DFT results

compound & space group & system & theory & remark & ΔHf (EF = E_VBM + Eg/2) [eV] \\
\hline
CdZn2Te3 & Cc & antisite tellurium on the zinc sublattice, 4a site, fractional coordinates 0.0, 0.42, 0.0, growth limit where the defect forms most readily & r2SCAN+rVV10 with HSE06 band edges & - & 1.92 \\
ordered Mg0.5Cd0.5SnAs2 & I-4 & antimony atom occupying a tin lattice site, 2d (0, 0.5, 0.75), growth limit minimizing the defect's ΔHf & r2SCAN+rVV10 with HSE06 band edges & - & 0.54 \\
Li2MgBr4 & Cmmm & lithium monovacancy, at the defect's most favorable μ limit & r2SCAN with HSE06 band edges & further charges may be stable & -0.07 \\
ordered Mg0.2Cd0.8Te & R3m & nitrogen atom occupying a tellurium lattice site, 3a site, fractional coordinates 0, 0, 0.35, growth limit where the defect forms most readily & r2SCAN+rVV10 with HSE06 band edges & - & 1.88 \\
CdSnSbP & Cc & carbon atom occupying a phosphorus lattice site, at the defect's most favorable μ limit & r2SCAN+rVV10 with HSE06 band edges & - & 2.70 \\
Mg2TaN3 & C2/m & S on N's site, site 8j at 0.25 0.17 0.27, in the growth that favours it most & r2SCAN with HSE06 band edges & further charges may be stable & 1.63 \\
Te2SO7 & Pmn2_1 & oxygen interstitial, at the defect's most favorable μ limit & r2SCAN+rVV10 with HSE06 band edges & The perfect crystal gains by a distortion that a defect or a carrier set off in another calculation, so it is probably unstable at 0 K, and these numbers are for the undistorted form & 1.66 \\
Zn3TeS2 & Cc & S on Zn's site, site 4a at 0.04 0.4 0.03, in the growth that favours it most & r2SCAN with HSE06 band edges & - & 3.15 \\
ordered CdSnSb0.5P1.5 & C2 & antisite tin on the cadmium sublattice, at the defect's most favorable μ limit & r2SCAN+rVV10 with HSE06 band edges & further charges may be stable & 0.58 \\
ε-Bi2O3 & - & magnesium atom occupying a bismuth lattice site, at the defect's most favorable μ limit & r2SCAN with HSE06 band edges & - & 1.50 \\
Ga4SnS7 & Pc & tin monovacancy, at the defect's most favorable μ limit & r2SCAN with HSE06 band edges & further charges may be stable & 0.70 \\
K2ThSeS2 & C2/m & antisite selenium on the sulfur sublattice, at the defect's most favorable μ limit & r2SCAN+rVV10 with HSE06 band edges & - & 0.02 \\
Cu6SnWSe8 & F-43m & F on Se's site, site 16e at 0.38 0.38 0.38, in the growth that favours it most & r2SCAN with HSE06 band edges & - & 1.04 \\
MnP4 & Cc & P vacancy, site 4a at 0.29 0.06 0.52, in the growth that favours it most & r2SCAN with HSE06 band edges & further charges may be stable & 2.64 \\
BaCu4S3 & Cmcm & potassium atom occupying a barium lattice site, at the defect's most favorable μ limit & r2SCAN with HSE06 band edges & The perfect crystal gains by a distortion that a defect or a carrier set off in another calculation, so it is probably unstable at 0 K, and these numbers are for the undistorted form & -0.07 \\
BaGeOF4 & Pbcm & oxygen interstitial, at the defect's most favorable μ limit & r2SCAN with HSE06 band edges & - & 3.13 \\
SrCa2O3 & P-3m1 & antisite strontium on the calcium sublattice, at the defect's most favorable μ limit & r2SCAN with HSE06 band edges & - & 0.14 \\
LaBiCu2O2S2 & P4mm & interstitial H, in the growth that favours it most & r2SCAN with HSE06 band edges & - & 1.18 \\
ZnMo2O7 & P2_1 & hydrogen interstitial, at the defect's most favorable μ limit & r2SCAN with HSE06 band edges & - & 0.23 \\
SrZnPF & P4/nmm & hydrogen interstitial, at the defect's most favorable μ limit & r2SCAN with HSE06 band edges & - & 1.55 \\
BaTe3 & P-421m & Br on Te's site, site 4e at 0.2 0.7 0.5, in the growth that favours it most & r2SCAN+rVV10 with HSE06 band edges & - & 0.86 \\
Ba2ZnBi2 & Ibam & lanthanum atom occupying a barium lattice site, at the defect's most favorable μ limit & r2SCAN+rVV10 with HSE06 band edges & - & 0.56 \\
SnS2 & R-3m & S vacancy, site 6c at 0 0 0.14, in the growth that favours it most & r2SCAN+rVV10 with HSE06 band edges & further charges may be stable & 1.19 \\
Cs3AsS4 & Pnma & As vacancy, in the growth that favours it most & r2SCAN+rVV10 with HSE06 band edges & - & 0.65 \\